Simulation summary

rhombohedral P2 S6 Ti1 in R3, no. 146
functional: r2SCAN and r2SCAN+rVV10
remark: signs depend on the cell's orientation
r22^ion: -3.50 pm/V
r41^ion: 0.69 pm/V
r13^ion: 0.05 pm/V
r33^ion: 0.09 pm/V
r11^ion: -0.05 pm/V
r51^ion: -0.09 pm/V

Sb2O(SO4)(TeO3) in P-1
functional: r2SCAN
computed electronic band gap: 3.9 eV

orthorhombic Hf1 N6 Ti4 in Cmcm, no. 63
functional: r2SCAN
computed electronic band gap E_g with SOC included: 0.00 eV

orthorhombic Er1 Pt2 Si1 in Pnma, no. 62
functional: r2SCAN
shear modulus of elasticity: 61.2 GPa
elastic modulus (E): 163 GPa
transverse contraction ratio: 0.34
crystallographic density D_x: 14.2 g/cm3
bulk modulus under hydrostatic loading: 161 GPa